Simulation summary

amorphous SrTiO3, Sr vacancy, mean over sites by HSE06 (remark: this method failed its lab check; a learned potential made the glass) => U_eff = E(q+1) + E(q−1) − 2E(q) at q = -1 -0.67 eV